NbW2ZrC4 (No. 12) / vdW-DF2 / cell volume V (16 atoms) 190.7 Å³
GaZn2AuCa (No. 107) / r2SCAN / cell volume V (10 atoms) 194.1 Å³ / volume per atom 19.41 Å³
Ni8O9 (No. 71) / r²SCAN+U / cell volume V 322.3 Å³ / number of formula units Z 2
La3YSc2O9 (P3m1) / PBEsol / cell volume V 207.6 Å³ / number of formula units Z 1 / volume per atom 13.84 Å³
Au3MgBa2As4 (No. 115) / r2SCAN / cell volume V 234.8 Å³ / number of formula units Z 1
Nb2O3 (No. 15) / r2SCAN / cell volume V (20 atoms) 226.0 Å³ / volume per atom 11.30 Å³
SnMg2Rh2 (No. 164) / r²SCAN+SOC / cell volume V (Z = 1) 91.80 Å³
ZrTaN (P4/nmm) / PBEsol / cell volume V 84.97 Å³ / number of atoms in the cell 6 / volume per atom 14.16 Å³